Simulation summary

rVV10 predicts that C₁₀H₁₀Br₄N₂Pt (C2/m) has a calculated band gap of 0.61 eV.
r2SCAN with HSE06 band edges gives a missing N atom in YTa₃N₆ (P2₁/m) (Wyckoff position 2e at (0.47, 0.25, 0.1)) (remark: further charges may be stable) a transition level above valence band (+3/+2) of 1.28 eV, a transition level below conduction band (+3/+2) of 0.01 eV, a transition level above valence band (+2/+1) of 1.29 eV, a transition level below conduction band (+2/+1) of 0.00 eV, a transition level above valence band (+1/0) of 1.29 eV and a transition level below conduction band (+1/0) of 0.00 eV.
r2SCAN+rVV10 gives Sn5S2I6 (C2/m) a field gradient Vzz (S) of 1.91 ×10²¹ V/m², a field gradient's asymmetry (S) of 0.34, a quadrupole coupling size (S) of 3.21 MHz and a highest NQR line (S) of 1.63 MHz.
HSE06 predicts that CaSnF6 (Fm-3m) (remark: doubtful: it includes the strain energy of another functional's geometry) has a formation energy of -3.21 eV/atom.
r2SCAN+rVV10 gives Ba₃YMnS₆ (R3̄c) a nearest neighbours (Mn–S) of 2.51 Å, a nearest neighbours (Y–S) of 2.73 Å and a nearest neighbours (Ba–S) of 3.18 Å.
LC-ωPBE predicts that Li₃LaSb₂ (P3̄m1) (cell parameters taken from Li₃LaBi₂) (remark: without LO-TO splitting) has a highest zone-center phonon of 362 cm-1.
r²SCAN predicts that La₂IrCu (Amm2) has a permittivity at 633 nm (ε1) of 0.29 and a permittivity at 633 nm (ε2) of 22.
r²SCAN predicts that K2Pt(H2O2)(CN)4 (C2/c) has a bulk modulus of 19 GPa.
r²SCAN gives Cu₃POSe₃ (Cm) a lattice constant a of 8.209 Å, a lattice constant b of 7.453 Å, a lattice constant c of 6.353 Å, a density of 5.224 g/cm³, a mean distance to the nearest neighbour of 2.071 Å and a β of the conventional cell of 129.1 °.
r²SCAN gives BaSn₃O₄ (P6̄2c) an electronic permittivity of 5.50, an ionic permittivity of 7.19, a refractive index of 2.34, a birefringence of 0.076, a reflectance below the gap of 0.162 and an electronic polarisability of 22.3 Å³ per formula unit.
LDA predicts that Sc₂HfPd (P4/mmm) has a density of states within about 0.2 eV of the Fermi level of 1.163 states/eV per atom and a mean Fermi velocity of 2.983 10⁵ m/s.
r²SCAN gives inverse perovskite Sm₃InN an electrons per atom (filled shells, Sm 5d) of 1.9, a band centre from the Fermi level (filled shells, Sm 5d) of -2.07 eV, an electrons per atom (filled shells, In 5s) of 1.2, a band centre from the Fermi level (filled shells, In 5s) of -5.63 eV, an electrons per atom (filled shells, In 5p) of 2.5 and a band centre from the Fermi level (filled shells, In 5p) of -1.55 eV.